Computed values

Crystal	Space group	Method	Result
hexagonal Ta$_{2}$MnAl$_{3}$	P6$_{3}$/mmc, #194	r2SCAN meta-GGA	unit cell volume 182.6 Å³; number of atoms in the cell 12
tetragonal Ni$_{9}$GaSn$_{2}$	P4/mmm, #123	r2SCAN meta-GGA	unit cell volume (Z = 1) 144.8 Å³